Simulation summary

Formula; Symmetry; Case; Method; Electronic specific heat coefficient C_el/T [mJ/(mol K²)]; lab value
CrMoN4V2; P-3m1; biaxial ε_∥ = +1%, (0001) plane; PBEsol+DMFT; 11.056; -
O6Pt3Tc; Cmmm; -; PBEsol+DMFT; 7.81; -
Sc4CoAu2Ga; R-3m; -; PBEsol+DMFT; 14.304; -
BrOTi; Pmmn; -; PBEsol+DMFT; 6.450; -
H3Ni; R-3c; -; PBEsol+DMFT; 1.588; -
C2FeY2; C2/m; biaxial ε_∥ = +3%, (001) plane; PBEsol+DMFT; 22.905; -
AsMg2Ni3; R-3m; -; PBEsol+DMFT; 10.128; -
Al3Co; P63/mmc; +0.75% uniaxial strain parallel to [0001]; PBEsol+DMFT; 1.924; -
Co5Pt4; -; (110)-oriented slab, ~11 Å thick ({100} of the parent cubic lattice); PBEsol+DMFT; 202.50; -
C3Fe6N2; R-3m; at 4 GPa; PBEsol+DMFT; 41.15; -
As5Sc4Ti; -; (100)-oriented slab, parent-cubic {310} orientation, thickness of about 8 Å, with replacement of the outermost scandium by lutetium; PBEsol+DMFT; 9.07; -
YMnPdP2; I-4m2; on the lattice of YMnNiP2; PBEsol+DMFT; 11.395; -
Pd7W; Fm-3m; -; PBEsol+DMFT; 9.608; -
anti-NiAs-type NNb; -; +1.5% uniaxial strain parallel to [11-20]; PBEsol+DMFT; 1.056; unstrained NNb (phase not stated): Sommerfeld coefficient = 2.6 mJ/(mol K²) (low-temperature specific heat)
Pd2AgGa; I4/mmm; -; PBEsol+DMFT; 2.404; -
CRh3Sc; Pm-3m; -; PBEsol+DMFT; 1.355; -
YFe2GeSi; I4mm; -0.75% biaxial strain in the (001) plane; PBEsol+DMFT; 18.420; -
CTiV; R3m; -; PBEsol+DMFT; 7.890; -
Mo; -; -; PBEsol+DMFT; 1.517; Sommerfeld coefficient = 1.83 mJ/(mol K²) (natural isotopic composition)
B4C2CoIr3La2; P-4m2; -; PBEsol+DMFT; 17.28; -
LaNiSc2; P4/mmm; -; PBEsol+DMFT; 11.852; -
As2BaCo6; P4/mmm; -; PBEsol+DMFT; 120.69; -
AgLa2Rh2; P2/m; -; PBEsol+DMFT; 6.930; -
InNiRhY; Imm2; -; PBEsol+DMFT; 9.500; -
MgTi2O4; Cmcm; -; PBEsol+DMFT; 9.156; -
As2La2O2PdZn; P-4m2; biaxial ε_∥ = +0.8%, (110) plane; PBEsol+DMFT; 10.184; -
C2N2TaTi3; P3m1; -; PBEsol+DMFT; 6.776; -
Mo2CrWMn2Al2; P-4m2; -; PBEsol+DMFT; 53.320; -
CuS2Sr(001) slab; Cmcm; 6.8 Å slab; PBEsol+DMFT; 17.692; -
CoTeBr; Pmmn; sheet, 2 layers; PBEsol+DMFT; 3.492; -
MoNbSe4; Cmm2; -; PBEsol+DMFT; 9.354; -
AgNiS2; P63/mmc; -; PBEsol+DMFT; 8.360; -